DFT results

Crystal; Space group; Case; Theory; Result
Ba3La; P-6m2; -; r2SCAN meta-GGA; "fractional change in magnetic moment per fractional change in volume 0.79; incompressibility K 10.2 GPa"
BaPd2S4; P21/m; nitrogen incorporated on the sulfur sublattice (NS), crystallographic site 2e, x/a = 0.03, y/b = 0.25, z/c = 0.79; r²SCAN with HSE06 band edges; "(0/1-) CTL above the VBM 1.58 eV; (0/1-) CTL below the CBM 0.20 eV"
Ca3Am2Sb3O14; C2/m; -; r2SCAN meta-GGA; net magnetization 0.50 Bohr magnetons per atom
CsYIn2Br6; R3; -; HSE06 hybrid DFT; calculated VBM–CBM gap 3.82 eV